We ran PBEsol on Fe<sub>W</sub> in WVGeSi<sub>3</sub> (space group Amm2, No. 38) (1 in every 6 substituted) and found that its density of states within about 0.4 eV of the Fermi energy is 0.348 states/eV per atom.
When In<sub>2</sub>Pd<sub>5</sub>Ni (space group P4/mmm, No. 123) (j: 0.1, double counting: following, kelvin: 600) is calculated with PBEsol+DMFT at 600 K with J = 0.1 eV, paramagnetic, the DMFT-calculated electronic gap of the paramagnet is 0.0 eV, the maximum persistent local magnetic moment along one axis in the paramagnetic state (DMFT) is 0.80 Bohr magnetons and the largest DMFT instantaneous local moment m<sub>inst</sub> along the spin quantisation axis is 1.08 Bohr magnetons.
When HfFe<sub>2</sub>Ba<sub>3</sub>O<sub>8</sub> (space group P-3m1, No. 164) is calculated with HSE06, the calculated min. direct gap is 4.29 eV and the calculated energy gap including spin-orbit interaction is 4.12 eV.
We ran HSE06+SOC on valence-band holes in ScCuBaSe<sub>3</sub> (space group Cmcm, No. 63) and found that its thermopower at 600 K for a doping level of 1e+18 cm⁻³ is 531 μV/K, its thermopower at 600 K for a doping level of 1e+19 cm⁻³ is 337 μV/K, its thermopower at 600 K for a doping level of 1e+20 cm⁻³ is 172 μV/K and its thermopower at 600 K for a doping level of 1e+21 cm⁻³ is 63 μV/K.